Calculated properties

Crystal, Space group, Case, Theory, Remark, Highest Γ-point phonon frequency [cm-1]
Cr1 F6 Y1, "R3̄, rhombohedral", -1.5% biaxial strain in the (0001) plane, hybrid DFT (HSE06), without LO-TO splitting, 646
O1 Se3 Te1, "P1, triclinic", -2% biaxial strain in the (010) plane, hybrid DFT (HSE06), without LO-TO splitting, 731
Bi1 O6 Ru1 Y1, "P3̄1c, trigonal", -, DFT (r2SCAN), has imaginary modes; without LO-TO splitting, 579
Be2SnSiP4, I-4, +3% biaxial strain in the (001) plane, DFT (PBEsol), without LO-TO splitting, 586
Cs2SnI6, Fm-3m, -, "PET-MAD, harmonic, on a structure that the potential relaxed and DFT didn't", without LO-TO splitting, 158
KSrRhH6, F-43m, +3% biaxial strain in the (110) plane, DFT (PBEsol), without LO-TO splitting, 1875
Cd1 Se4 Sn3, "P4/mmm, tetragonal", -, DFT (r2SCAN), without LO-TO splitting, 148
Ba1 Hf1 N2, "I4̄2d, tetragonal", -, DFT (r2SCAN), has imaginary modes; without LO-TO splitting, 818
La1 Pt1 Sn1, "P6̄m2, hexagonal", -1.2% biaxial strain in the (11-20) plane, DFT (r2SCAN), without LO-TO splitting, 175
TaVC2, Pmmn, -, DFT (PBEsol), without LO-TO splitting, 690
Cd4MgS3Te2, R3m, -, SevenNet-0+D3(BJ) (machine-learned potential), without LO-TO splitting, 334
Cu1 Fr2 I6 Mo1, "Fm3̄m, cubic", at 1.5 GPa, BEEF-vdW, not the ground state; without LO-TO splitting, 160
F6 Mg1 Pb1, "R3̄, rhombohedral", -, DFT (r2SCAN), without LO-TO splitting, 565
Cu1 Fe1 Mg14 O16, "Pmmm, orthorhombic", -, r2SCAN+U, has imaginary modes; without LO-TO splitting, 625
La2PtAl3, R-3m, at 1 GPa, HSEsol, without LO-TO splitting, 323
As1 Ba1 O3, "P1, triclinic", -, DFT (r2SCAN), without LO-TO splitting, 864
Co1 Ge2 Ir1, "Pmn2₁, orthorhombic", "+2% uniaxial strain along [010], other dimensions held", DFT (r2SCAN), without LO-TO splitting, 276
Mg5 Y1, "Cmmm, orthorhombic", +1.2% shear strain between [001] and [100], PET-OMAD-S (machine-learned potential), without LO-TO splitting, 232
Ca1 Ir1 Rh3 Y1, "R3m, rhombohedral", -, hybrid DFT (HSE06), without LO-TO splitting, 253
Ce2TiO6, P-3m1, -, r2SCAN+rVV10, without LO-TO splitting, 608
SrCaSn2O6, P4/mmm, -, rigid-ion Morse (force field), without LO-TO splitting, 836
S2 Sn1 Te2 Zr1, "Cm, monoclinic", -, HSE06+D3(BJ), without LO-TO splitting, 331
I1 In1, "Cmcm, orthorhombic", -, DFT (PBEsol), without LO-TO splitting, 88
Au3 Ba2 Ga1, "Pmm2, orthorhombic", -, PET-MAD-S 1.6 (machine-learned potential), without LO-TO splitting, 184